Simulation summary

## scandium iron phosphide ScFe2P2 (space group I4/mmm)
DFT-r2SCAN results
interband ε2 (3 eV): 10
interband ε2 (5 eV): 9.3

## Ti-Pd-Sn compound TiPd4Sn (space group C2/m)
DFT-r2SCAN results
interband ε2 (3 eV): 21
interband ε2 (5 eV): 6.3

## Ba-Ir-Sn compound BaIrSn (space group P21/c)
DFT-r2SCAN results
interband ε2 (0.5 eV): 46
interband ε2 (0.75 eV): 29
interband ε2 (1 eV): 21
interband ε2 (1.25 eV): 14
interband ε2 (1.5 eV): 14
interband ε2 (2 eV): 12

## Yb-Pt-Ga compound Yb3Pt2Ga9 (space group Immm)
DFT-r2SCAN results
interband ε2 (0.5 eV): 65
interband ε2 (0.75 eV): 55
interband ε2 (1 eV): 35
interband ε2 (1.25 eV): 28
interband ε2 (1.5 eV): 37
interband ε2 (2 eV): 28